WC (tungsten monocarbide) [I41/amd] | BEEF-vdW | average DOS within approximately ±0.2 eV of the Fermi level 0.446 states/eV per atom